## ScTi2Al4 [I4/mmm]
PET-MAD-S 1.6 (machine-learned potential) results
unit-cell volume: 245.2 Å³
number of atoms in the cell: 14
volume per atom: 17.51 Å³